Calculated properties

tetragonal Al3 Co1 Cu3 Pt1 (P4mm, No. 99) / PBEsol (remark: another spin order may be lower) / total spin moment per formula unit: 0.56 μB
rhombohedral Cs4 F12 Mn1 Ni3 (R-3m, No. 166) / PBEsol (remark: another spin order may be lower) / total spin moment per formula unit: 11.0 μB
La3HgN (Pm-3m) / r2SCAN / total spin moment per formula unit: 0.00 μB
LiTlNbCl6 (P-31c) / r²SCAN+rVV10 / total spin moment per formula unit: 1.00 μB
hexagonal Pb3 S1 Se2 (P63/mmc, No. 194) / r²SCAN+rVV10 / total spin moment per formula unit: 0.00 μB
monoclinic Cd1 O48 W12 Zn11 (C2, No. 5) / r²SCANh / total spin moment per formula unit: 0.00 μB
tetragonal Ba1 H7 La2 (I4/mmm, No. 139) / r2SCAN / total spin moment per formula unit: 0.00 μB
monoclinic La1 Nb1 O1 (P21/m, No. 11) / r2SCAN / total spin moment per formula unit: 0.00 μB
melilite-type Gd2Be2GeO7 / r2SCAN / total spin moment per formula unit: 0.00 μB
rock salt manganese monoxide (Fm-3m, No. 225) / r²SCAN+U / total spin moment per formula unit: 0.00 μB
hexagonal Bi2 Mn1 Zr6 (P-62m, No. 189) / LDA (remark: other calculations of this phase find no net moment) / total spin moment per formula unit: 0.66 μB
orthorhombic Ce2 N4 U1 (Pbam, No. 55) / r2SCAN / total spin moment per formula unit: 2.00 μB
CuAu-ordered InAlAs2 (P-4m2, No. 115) / HSE06 / total spin moment per formula unit: 0.00 μB
tetragonal Co2 Ge1 Si1 U1 (I4mm, No. 107) / r2SCAN / total spin moment per formula unit: 0.31 μB
hexagonal Mn1 Ni1 P1 (P-62m, No. 189) / LDA (remark: other calculations of this phase find no net moment) / total spin moment per formula unit: 2.15 μB
trigonal Cd2 Se1 Te2 Zn1 (P3m1, No. 156) / r²SCAN+rVV10 / total spin moment per formula unit: 0.00 μB
orthorhombic Ce2 Cu1 K1 S4 (Cmcm, No. 63) / r2SCAN / total spin moment per formula unit: 0.00 μB
hexagonal S4 Se4 V1 W3 (P-6m2, No. 187) / PBE (remark: another spin order may be lower) / total spin moment per formula unit: 0.63 μB
rhombohedral In1 Sc1 Te3 (R3m, No. 160) / HSE06+D3 / total spin moment per formula unit: 0.00 μB
tetragonal B1 C1 Co2 Dy1 (I4mm, No. 107) / PBEsol (remark: another spin order may be lower) / total spin moment per formula unit: 4.84 μB
tetragonal Al1 Fe2 Rh1 (P4/mmm, No. 123) / revPBE (remark: another spin order may be lower) / total spin moment per formula unit: 4.47 μB
orthorhombic Ba1 Cu1 S3 Sc1 (Cmcm, No. 63) / r2SCAN / total spin moment per formula unit: 0.00 μB
Co2ZnGa (I4/mmm) / r2SCAN / total spin moment per formula unit: 0.00 μB
orthorhombic Co1 Mn1 Ni5 Pd1 (Pmm2, No. 25) / PBE (remark: another spin order may be lower) / total spin moment per formula unit: 8.48 μB
Ba2CaCr2O7 (Cmcm) / PBE+U (remark: another spin order may be lower) / total spin moment per formula unit: 4.00 μB
triclinic C1 Cu1 Sr1 (P-1, No. 2) / r2SCAN / total spin moment per formula unit: 0.00 μB
cubic mercury(II) fluoride / r2SCAN / total spin moment per formula unit: 0.00 μB
tetragonal Ba1 Ni1 S2 (P4/nmm, No. 129) / r2SCAN / total spin moment per formula unit: 0.00 μB
ThRuBe (P-6m2) / r²SCAN+rVV10 / total spin moment per formula unit: 0.00 μB
Ba3Pd4 (Immm) / r2SCAN / total spin moment per formula unit: 0.00 μB
rhombohedral La2 Mg1 Mo1 O6 (R-3, No. 148) / SCAN (remark: another spin order may be lower) / total spin moment per formula unit: 2.0 μB
orthorhombic Al2 Cs1 I7 (Fdd2, No. 43) / PBE / total spin moment per formula unit: 0.00 μB